Calculated properties

At the r2SCAN+rVV10 with HSE06 band edges level, an As-on-Al antisite (As_Al) in CuAu-ordered In0.5Al0.5As (defect formation energy minimized over growth conditions) shows a formation energy with Fermi level in mid gap of 1.35 eV.

According to r2SCAN with HSE06 band edges, a N-for-Ge substitution (N_Ge) in Ca7LiGe3H3 [No. 62] (Wyckoff position 4c at (0.39, 0.25, 0.42), growth conditions giving the defect its lowest formation energy) has a formation energy with Fermi level in mid gap of 1.10 eV.